When InGeO3 (P-31m) (T/K = 600) is calculated with DFT (r2SCAN), the ω at 50% κph accumulation is 49 cm-1 and the ω at 90% κph accumulation is 138 cm-1.
We ran DFT (r2SCAN) on AgMnTi2 (P4/mmm) and found that its modulus of elasticity in shear is 46.7 GPa, its Young's modulus of elasticity is 126 GPa, its Poisson's coefficient ν is 0.35, its ρ is 7.09 g/cc, its bulk modulus is 138 GPa and its universal elastic anisotropy (AU) is 2.0.
When MoTe2 (R-3m) (temperature: 600, bands: hse06, carriers: electrons, doping: 19) is calculated with AMSET without the carriers' screening of phonons (r2SCAN's bands fitted to HSE06's, with spin-orbit coupling), the μe (AMSET, 600 K) is 141 cm²/Vs, the AMSET electron mobility along the second-best axis at 600 K is 147 cm²/Vs, the polar optical phonon (POP) fraction of intrinsic electron scattering at 600 K is 78 %, the polar optical phonon scattering rate of electrons in the pure crystal at 600 K is 14.1 per ps, the electron drift mobility μ computed using AMSET at a carrier density of 10¹⁹ cm⁻³ and 600 K is 76 cm²/Vs and the AMSET n-type conductivity at 600 K for n = 10¹⁹ cm⁻³ is 123 S/cm.
When Ti6C3O2N (C2/m) is calculated with DFT (r2SCAN), the stiffness matrix element C11 is 481 GPa, the stiffness matrix element C12 is 139 GPa, the stiffness matrix element C13 is 136 GPa, the stiffness matrix element C22 is 484 GPa, the stiffness matrix element C23 is 143 GPa and the stiffness matrix element C33 is 474 GPa.
When a-(Al2O3)0.205(TiO2)0.157(TeO2)0.639 is calculated with r2SCAN+rVV10 (remark: a learned potential made the glass), the harmonic specific heat at 100 K is 0.195 J g⁻¹ K⁻¹, the harmonic specific heat at 150 K is 0.286 J g⁻¹ K⁻¹, the harmonic specific heat at 200 K is 0.360 J g⁻¹ K⁻¹, the harmonic specific heat at 250 K is 0.416 J g⁻¹ K⁻¹, the harmonic specific heat at room temperature is 0.459 J g⁻¹ K⁻¹ and the harmonic specific heat at 400 K is 0.516 J g⁻¹ K⁻¹.
When HfSTe (P-3m1) is calculated with r2SCAN+rVV10, the softest optical mode frequency at q = 0 (negative if unstable) is 21.19 cm-1.
We ran r2SCAN+rVV10 on PtTeICl (P2_1/m) and found that its ΔE_hull is 1 meV/atom, its E_coh per atom is 3.32 eV atom⁻¹, its ρ is 7.76 g/cc and its energy of formation including the spin-orbit interaction is -0.443 eV atom⁻¹.
When Co2AgF6 (P-1) is calculated with hybrid DFT (HSE06), the electronic part of the relative permittivity (εel) is 5.51, the index of refraction is 2.35, the birefringence is 1.514, the reflectivity below the band gap is 0.162 and the electronic part of the polarisability (αel) is 16.5 Å³ per formula unit.
We ran r2SCAN+U+rVV10 on MnNa2RbI6 (P1) and found that its Fermi-level density of states g(EF) in the presence of SOC is 0.12 per eV per atom.
When MnMg4O5 (I4/m) (temperature: 300) is calculated with r2SCAN+U, the four-phonon contribution to the total scattering rate of heat-carrying phonons at room temperature (BTE, r2SCAN+U) is 6.2 % and the Λ50 (r2SCAN+U phonon BTE, 300 K) is 83.8 nm.
We ran DFT (r2SCAN) on TiZrSc3 (Amm2) and found that its plasma energy ħω_p is 2.28 eV, its RMS Fermi velocity is 2.32 ×10⁵ m/s, its ρ0λ product is 23.4 ×10⁻¹⁶ Ω m², its lowest Drude plasma frequency is 1.47 eV, its ωp,max is 2.94 eV and its figure of merit ρλ along the optimal transport axis is 14.9 ×10⁻¹⁶ Ω m².
We ran DFT (r2SCAN) on the Ni12Y2As7(11-20) surface (P-6) (Ni-terminated, with YAs (out of Y2As), Ni and NiAs beneath and, on the other side, terminated by Y (out of Y2As), with As beneath) and found that its mean E_surf is 1.33 J m⁻² and its mean tensile surface stress τ (in-plane average) is -0.1 N/m.
When Cs2KAl3Bi3H3 (R3) is calculated with DFT (r2SCAN), the calculated energy gap is 1.0 eV.
When Rb3Ce2AcTe6 (C2/m) is calculated with r2SCAN+rVV10, the density of states effective mass for electrons is 23 m_0, the conduction band effective density of states Nc at room temperature is 2.8e+21 cm⁻³, the ΔE to next CB (same spin) is 0.00 eV, the mdh* is 28 m_0, the valence band effective density of states Nv at room temperature is 3.8e+21 cm⁻³ and the ΔE to next VB (same spin) is 0.82 eV.
We ran r2SCAN+U on FeYbNaO3 (C2/m) and found that its saturation magnetisation μ_0M_s is 0.82 T and its P(EF) is -100 %.
We ran r2SCAN+rVV10 on C12H11ClN2O3 (P21) and found that its ΔE_hull is 304 meV/atom, its E_coh per atom is 4.95 eV atom⁻¹ and its ρ is 1.56 g/cc.
When Ru2WO7 (P21/c) is calculated with r2SCAN+rVV10, the ρ is 7.27 g/cc, the energy relative to the most stable decomposition products is 78 meV/atom and the E_coh per atom is 5.77 eV atom⁻¹.
We ran r2SCANh on In6Ba4O13 (Iba2) and found that its magnetization M is 0.0 Bohr magnetons per atom.
We ran r2SCAN+rVV10 on a film of CdCl2(0001) on Ba2ZnSb2(110) and found that its work of separation (WoS) is 0.30 J m⁻², its shortest film–substrate distance is 3.21 Å and its interface dipole is 1.69 eV.
We ran DD-r2SCANH on Sc2CaO4 (Pnma) and found that its calculated energy gap is 6.2 eV.
We ran DFT (r2SCAN) on SnLa3Ge (Fmmm) and found that its average Bader charge of La is 1.10 e, its average Bader charge of Sn is -1.55 e and its average Bader charge of Ge is -1.76 e.
We ran DFT (r2SCAN) on the V_O-N_O complex in cubic Y2O3 and found that its transition level ε(+4/+2) measured from the VBM is 0.60 eV, its transition level ε(+2/+1) measured from the VBM is 0.95 eV, its transition level ε(+1/0) measured from the VBM is 2.76 eV, its transition level ε(0/−1) measured from the VBM is 3.84 eV and its transition level ε(−1/−2) measured from the VBM is 4.77 eV.
We ran hybrid DFT (HSE06) on MgLiSeCl (R3m) (remark: doubtful) and found that its directional harmonic mean hole mass ⟨1/mh*⟩⁻¹ is 0.633 m_0.
When GaAs(110) with a Sr2Ta2O7(010) overlayer is calculated with r2SCAN+rVV10 with HSE06 band edges, the barrier height for holes going from Sr2Ta2O7 to GaAs is -3.92 eV and the barrier height for electrons going from GaAs to Sr2Ta2O7 is -0.866 eV.